Calculated properties

MnPdP (space group Pmmn), spins up-up-down-down by DFT (PBEsol) -> calculated electronic band gap 0.00 eV
Fe2Rh8Zn2SnPb3 (space group I4/mmm), [001] axis strained uniaxially by -1.6% by HSE12s -> calculated electronic band gap 0.00 eV